Within r2SCAN, GaTiSb [#129] is found to have an electrons per atom (filled shells, Sb 5s) of 1.6, a band centre from the Fermi level (filled shells, Sb 5s) of -9.32 eV, an electrons per atom (filled shells, Sb 5p) of 3.5 and a band centre from the Fermi level (filled shells, Sb 5p) of -2.87 eV.